| Compound | Symmetry | System | Functional | Coefficient of the T-linear term in the electronic heat capacity [mJ/(mol K²)] |
|---|---|---|---|---|
| Sn$_{4}$CoFe | I422, No. 97 | (100)-oriented surface, 9.5 Å film | PBEsol+DMFT | 39.636 |
| Co$_{8}$Ta | I4/mmm, No. 139 | - | PBEsol+DMFT | 99.45 |